{"formula": "ZrHSCl", "sg": "R3m", "xc": "r²SCAN+rVV10", "minimum Zr–H interatomic distance [Å]": 2.02, "minimum Zr–S interatomic distance [Å]": 2.57, "minimum H–Cl interatomic distance [Å]": 2.63}
{"formula": "GaGeTe3", "sg": "P-31m", "xc": "rev-vdW-DF2", "E_form [eV/atom]": -0.10}
{"formula": "Ba3Sb2(PO4)4", "sg": "C2/c", "xc": "r²SCAN + SOC", "spin splitting ΔEVB [meV]": 0.00, "valence-band spin-splitting coefficient α [eV Å]": 0.00, "conduction-band spin splitting [meV]": 0.00, "SOC-induced spin-splitting parameter α (conduction band) [eV Å]": 0.00}
{"formula": "Mg2ZnMnO4", "sg": "I-42m", "case": "at 600 K", "xc": "r²SCAN+U", "upper cut-off frequency enclosing 50% of the integrated spectral thermal conductivity κ(ω) for 100 nm grains [cm^-1]": 114, "upper cut-off frequency enclosing 90% of the integrated spectral thermal conductivity κ(ω) for 100 nm grains [cm^-1]": 257}